DFT results

With r2SCAN, we obtain for Ta2O5 (space group P42/mmc) a ρ_calc of 7.60 g/cc, an energy relative to competing phases of 9 meV per atom and an E_coh per atom of 7.38 eV/atom. Experimentally, Ta2O5 (phase not stated) has a density of 8.02 g/cm³. Experimentally, Ta2O5 (rhombic) has a cohesive energy of 7.1745 eV per atom (0 K).
Calculations on Ca3CTe (space group C2/m) with r2SCAN yield a ρ_calc of 2.78 g/cc, an energy relative to competing phases of 75 meV per atom, an E_coh per atom of 4.01 eV/atom and an electronic density of states at the Fermi level N(E_F) of 0.29 per eV per atom.
With r2SCAN, we obtain for Ca₂AgGe₂ (space group #12) a ρ_calc of 4.83 g/cc, an energy relative to competing phases of 9 meV per atom, an E_coh per atom of 3.57 eV/atom and an electronic density of states at the Fermi level N(E_F) of 0.32 per eV per atom.
Calculations on amorphous Al₀.₆P₀.₂₈B₀.₁₂O₁.₇₈ with r²SCAN+rVV10 (remark: a learned potential made the glass) yield a volumetric mass density of 2.689 g/cc, a Young modulus of 95.999 GPa, an avg. CN of cations of 4.167, a bond length (mean) of 1.686 Å and a formation energy of -2.894 eV/atom.
Calculations on GaTiSbO₆ (space group #14) with r²SCAN+rVV10 yield a ρ_calc of 5.95 g/cc, an energy relative to competing phases of 10 meV per atom and an E_coh per atom of 5.46 eV/atom.
Calculations on Sr4MgSiTe2Se (space group P4/nmm) with r²SCAN+rVV10 yield a ρ_calc of 4.25 g/cc, an energy relative to competing phases of 39 meV per atom, an E_coh per atom of 4.02 eV/atom and an electronic density of states at the Fermi level N(E_F) of 0.03 per eV per atom.
With r²SCAN+rVV10, we obtain for ZnRh₂SiS₆ (space group #166) a ρ_calc of 4.72 g/cc, an energy relative to competing phases of 189 meV per atom and an E_coh per atom of 4.22 eV/atom.
Calculations on Bi₂(CO₃)₃ (bismuth(III) carbonate) (space group #160) with r²SCAN+rVV10 yield a ρ_calc of 6.19 g/cc, an energy relative to competing phases of 50 meV per atom and an E_coh per atom of 5.23 eV/atom.
With r2SCAN, we obtain for GdO (gadolinium monoxide) (space group #164) a ρ_calc of 7.27 g/cc and an E_coh per atom of 6.46 eV/atom.
With r2SCAN, we obtain for amorphous Fe₀.₅₈Ta₀.₁₆B₀.₂₆ (remark: a learned potential made the glass) a density d of 9.63 g/cc.
With r2SCAN, we obtain for Ta₃Nb₅N₈ (space group #187) (19% unlike-species pairs, P6̄m2 ordering) a ρ_calc of 10.71 g/cc, a mean nearest-neighbor separation of 2.227 Å, an a-axis lattice constant of 2.948 Å and a c of 23.06 Å.
Calculations on LaCuAl₃ (space group #107) with PBEsol yield a ρ_calc of 4.91 g/cc and an electronic density of states at the Fermi level N(E_F) of 0.28 per eV per atom.
Calculations on amorphous Ni₀.₆₅Ti₀.₃₅ with r2SCAN (remark: a learned potential made the glass; some cells are partly ordered) yield a density d of 7.32 g/cc.
Calculations on SbGa3N2P2 (space group P3m1) with r2SCAN yield a ρ_calc of 5.272 g/cc, a mean nearest-neighbor separation of 2.081 Å, an a-axis lattice constant of 3.303 Å, a c of 14.03 Å and an average Ga-site bond length (first coordination sphere) of 1.997 Å.
Calculations on AgNbS₂ (space group #187) with r²SCAN+rVV10 yield a ρ_calc of 5.83 g/cc, an E_coh per atom of 4.97 eV/atom and an electronic density of states at the Fermi level N(E_F) of 0.096 per eV per atom.
Calculations on amorphous Ge₀.₀₅Sb₀.₁₅Te₀.₅₄₄Se₀.₂₅₆ with a learned potential yield a volumetric mass density of 5.454 g/cc, a number of atoms per unit volume of 29.451 atoms/nm³ and an average coordination number of 2.570.
Calculations on amorphous Ge₀.₃₉Sb₀.₁₉Se₀.₀₆₇S₀.₃₅₃ with a learned potential yield a volumetric mass density of 4.241 g/cc, a number of atoms per unit volume of 37.509 atoms/nm³ and an average coordination number of 3.017.
Calculations on amorphous Hf53La38Zr9 oxide with r²SCAN+rVV10 (remark: a learned potential made the glass) yield a density d of 7.84 g/cc.
Calculations on InTiWN₂ (space group #38) with r2SCAN yield a ρ_calc of 9.00 g/cc, an E_coh per atom of 5.84 eV/atom and an electronic density of states at the Fermi level N(E_F) of 0.33 per eV per atom.
With r2SCAN, we obtain for KHgAuSnTe₄ (space group #5) a ρ_calc of 5.99 g/cc, an energy relative to competing phases of -4 meV per atom and an E_coh per atom of 2.56 eV/atom.
With r2SCAN, we obtain for TiWN₃ (space group #160) a ρ_calc of 9.18 g/cc, an E_coh per atom of 6.38 eV/atom and an electronic density of states at the Fermi level N(E_F) of 0.05 per eV per atom.
Calculations on TiNbSn₂ (space group #6) with r2SCAN yield a ρ_calc of 7.83 g/cc, an energy relative to competing phases of 30 meV per atom, an E_coh per atom of 4.65 eV/atom and an electronic density of states at the Fermi level N(E_F) of 0.40 per eV per atom.
With r2SCAN, we obtain for NiBeSi (space group #62) a ρ_calc of 5.24 g/cc, an E_coh per atom of 4.66 eV/atom and an electronic density of states at the Fermi level N(E_F) of 0.137 per eV per atom.
With r²SCAN+rVV10, we obtain for CrZr₂AsSe₄ (space group #156) a ρ_calc of 5.52 g/cc, an energy relative to competing phases of 58 meV per atom, an E_coh per atom of 4.92 eV/atom and an electronic density of states at the Fermi level N(E_F) of 0.17 per eV per atom.